DFT results

At the r²SCAN level, Cs<sub>2</sub>TlSbF<sub>6</sub> in R3 shows an energy above hull (E<sub>hull</sub>) of 55 meV/atom, a cohesive energy of 3.72 eV atom⁻¹, a ρ<sub>calc</sub> of 5.24 g/cm3 and an energy of formation including the spin-orbit interaction of -2.570 eV atom⁻¹.

According to r²SCAN+rVV10, C<sub>15</sub>H<sub>15</sub>F<sub>3</sub>N<sub>2</sub>O<sub>2</sub>S in P-1 has an energy above hull (E<sub>hull</sub>) of 235 meV/atom, a cohesive energy of 4.87 eV atom⁻¹ and a ρ<sub>calc</sub> of 1.57 g/cm3.

According to r²SCAN, Li6CuB4O10 in P-1 has an energy above hull (E<sub>hull</sub>) of 13 meV/atom, a cohesive energy of 5.50 eV atom⁻¹ and a ρ<sub>calc</sub> of 2.60 g/cm3.

At the r²SCAN+rVV10 level, Cs<sub>2</sub>LiAmCl<sub>6</sub> in Fm-3m shows an energy above hull (E<sub>hull</sub>) of 0.0 meV/atom, a cohesive energy of 3.75 eV atom⁻¹, a ρ<sub>calc</sub> of 4.19 g/cm3 and an energy of formation including the spin-orbit interaction of -2.392 eV atom⁻¹.

According to r²SCAN, InTa<sub>3</sub>(PO<sub>4</sub>)<sub>6</sub> in Pc has an energy above hull (E<sub>hull</sub>) of 0.0 meV/atom, a cohesive energy of 6.00 eV atom⁻¹, a ρ<sub>calc</sub> of 4.37 g/cm3 and an energy of formation including the spin-orbit interaction of -2.627 eV atom⁻¹.

According to r²SCAN, KNbSe<sub>2</sub> in P6<sub>3</sub>/mmc has an energy above hull (E<sub>hull</sub>) of 28 meV/atom, a cohesive energy of 4.27 eV atom⁻¹ and a ρ<sub>calc</sub> of 5.25 g/cm3.

According to r²SCAN, NaCd2Zn2P3 in R-3m has an energy above hull (E<sub>hull</sub>) of 0.0 meV/atom, a cohesive energy of 2.38 eV atom⁻¹ and a ρ<sub>calc</sub> of 4.69 g/cm3.

At the r²SCAN+rVV10 level, HgInBF4 in C2/m shows an energy above hull (E<sub>hull</sub>) of 43 meV/atom, a cohesive energy of 4.20 eV atom⁻¹, a ρ<sub>calc</sub> of 5.78 g/cm3 and an energy of formation including the spin-orbit interaction of -2.294 eV atom⁻¹.

At the r²SCAN+rVV10 level, C22H42Cl4N4Pd in C2/m shows an energy above hull (E<sub>hull</sub>) of 129 meV/atom, a cohesive energy of 4.28 eV atom⁻¹ and a ρ<sub>calc</sub> of 1.52 g/cm3.

According to r²SCAN+rVV10, C11H19Cl2FeN2PS in P-1 has an energy above hull (E<sub>hull</sub>) of 127 meV/atom, a cohesive energy of 4.38 eV atom⁻¹ and a ρ<sub>calc</sub> of 1.59 g/cm3.

At the r²SCAN+rVV10 level, Rb<sub>5</sub>AsSe<sub>4</sub>Cl<sub>2</sub> in Amm2 shows an energy above hull (E<sub>hull</sub>) of 71 meV/atom, a cohesive energy of 3.07 eV atom⁻¹ and a ρ<sub>calc</sub> of 3.35 g/cm3.

At the r²SCAN+rVV10 level, HgSiAsH in P3m1 shows an energy above hull (E<sub>hull</sub>) of 83 meV/atom, a cohesive energy of 2.71 eV atom⁻¹, a ρ<sub>calc</sub> of 5.64 g/cm3 and an energy of formation including the spin-orbit interaction of 0.045 eV atom⁻¹.

According to r²SCAN+U, Li<sub>2</sub>MnIrO<sub>6</sub> in C2 has an energy above hull (E<sub>hull</sub>) of 75 meV/atom, a ρ<sub>calc</sub> of 5.72 g/cm3 and an energy of formation including the spin-orbit interaction of -1.576 eV atom⁻¹.

According to r²SCAN+rVV10, Cs<sub>2</sub>NdTbTe<sub>4</sub> in P-3m1 (remark: 4f levels left out) has an energy above hull (E<sub>hull</sub>) of 1 meV/atom, a ρ<sub>calc</sub> of 5.61 g/cm3 and an energy of formation including the spin-orbit interaction of -1.664 eV atom⁻¹.

According to r²SCAN+rVV10, C<sub>13</sub>H<sub>11</sub>NO<sub>3</sub>S in P-1 has an energy above hull (E<sub>hull</sub>) of 337 meV/atom, a cohesive energy of 4.99 eV atom⁻¹ and a ρ<sub>calc</sub> of 1.53 g/cm3.

According to r²SCAN, ordered Mg<sub>0.5</sub>Zn<sub>0.5</sub>SiO<sub>3</sub> in C2/c has an energy above hull (E<sub>hull</sub>) of 5 meV/atom, a cohesive energy of 5.73 eV atom⁻¹ and a ρ<sub>calc</sub> of 3.69 g/cm3.

At the r²SCAN level, alpha-AgGaO2 in R-3m shows an energy above hull (E<sub>hull</sub>) of 0.0 meV/atom, a cohesive energy of 4.27 eV atom⁻¹ and a ρ<sub>calc</sub> of 7.27 g/cm3.

At the r²SCAN+rVV10 level, Cr<sub>2</sub>Te<sub>2</sub>Se in R-3m shows an energy above hull (E<sub>hull</sub>) of 52 meV/atom, a cohesive energy of 3.57 eV atom⁻¹, a ρ<sub>calc</sub> of 6.13 g/cm3 and an energy of formation including the spin-orbit interaction of -0.525 eV atom⁻¹.

According to r²SCAN+rVV10, KGa<sub>2</sub>PaBr<sub>8</sub> in P2/m has an energy above hull (E<sub>hull</sub>) of 120 meV/atom, a cohesive energy of 3.40 eV atom⁻¹, a ρ<sub>calc</sub> of 3.94 g/cm3 and an energy of formation including the spin-orbit interaction of -1.263 eV atom⁻¹.

At the r²SCAN level, SrNb<sub>2</sub>O<sub>6</sub> in P6<sub>3</sub>/mcm shows an energy above hull (E<sub>hull</sub>) of 39 meV/atom, a cohesive energy of 6.62 eV atom⁻¹ and a ρ<sub>calc</sub> of 4.71 g/cm3. Experimentally, SrNb2O6 (monoclinic, P21/c) has a density of 5.11 g/cm³ (298 K).

According to r²SCAN+rVV10, C<sub>10</sub>H<sub>5</sub>ClO<sub>3</sub> in P-1 has an energy above hull (E<sub>hull</sub>) of 306 meV/atom, a cohesive energy of 5.42 eV atom⁻¹ and a ρ<sub>calc</sub> of 1.74 g/cm3.

At the r²SCAN level, Nb<sub>4</sub>Co<sub>5</sub>Bi<sub>5</sub> in I-4 shows an energy above hull (E<sub>hull</sub>) of 67 meV/atom, a cohesive energy of 4.35 eV atom⁻¹, a ρ<sub>calc</sub> of 10.49 g/cm3 and an energy of formation including the spin-orbit interaction of 0.044 eV atom⁻¹.

According to r²SCAN+rVV10, Cs<sub>2</sub>GeH<sub>4</sub> in P2<sub>1</sub>/m has an energy above hull (E<sub>hull</sub>) of 74 meV/atom, a cohesive energy of 2.31 eV atom⁻¹ and a ρ<sub>calc</sub> of 2.90 g/cm3.

At the r²SCAN+rVV10 level, Na<sub>3</sub>CeU<sub>2</sub>Se<sub>6</sub> in C2/m shows an energy above hull (E<sub>hull</sub>) of 0.0 meV/atom, a cohesive energy of 4.69 eV atom⁻¹, a ρ<sub>calc</sub> of 5.96 g/cm3 and an energy of formation including the spin-orbit interaction of -1.673 eV atom⁻¹.